First-principles data

Formula & Symmetry & Method & Remark & Net magnetic moment [μB per formula unit] \\
\hline
In5RhCe & P4/mmm, tetragonal & GGA-PBEsol & - & 0.80 \\
cobalt disilicide (CoSi2) & P6/mmm, hexagonal & r²SCAN & doubtful; another spin order may be lower & 1.68 \\
YLiSe2 & P3m1, trigonal & r²SCAN & - & 0.00 \\
Ni3Cu2O8 & R-3m, rhombohedral & r2SCAN+U & the magnetic order is undecided & 1.11 \\
Mn2ThO6 & P-31m & r2SCAN+U & - & 0.00 \\
Bi2Yb & Cmcm, orthorhombic & r2SCAN+rVV10 & - & 0.00 \\
BeNaSi2P & P3m1, trigonal & r²SCAN & - & 0.00 \\
Al3NiMg & P4/mmm, tetragonal & r²SCAN & - & 0.00 \\
Zr2Hf2C3O & R-3m, rhombohedral & r²SCAN & - & 0.00 \\
CaC2-type cerium dicarbide & - & BLYP & in its own antiferromagnetic order & 0.00 \\
ZnKP & P-6m2, hexagonal & r2SCAN+rVV10 & - & 0.00 \\
FeBiBa2S5 & Pnma, orthorhombic & LAK & in its own antiferromagnetic order & 0.00 \\
NbNiSr2O6 & I4/m, tetragonal & r²SCAN & the magnetic order is undecided & 0.00 \\
Sn5Ba & P6/mmm, hexagonal & r²SCAN & - & 0.00 \\
manganese(III) oxide (Mn2O3) & R-3, rhombohedral & r²SCAN & other calculations of this phase find no net moment & 8.0 \\
Ba4Hf4O11(O2) & Immm & r²SCAN & - & 0.00 \\